When rhombohedral Rb4Te (R-3m) is calculated with rev-vdW-DF2, the magnetic moment per formula unit is 0.00 μB.

When monoclinic Ac2MgZrO6 (P21/c) is calculated with r²SCAN, the total spin moment per formula unit is 0.00 μB.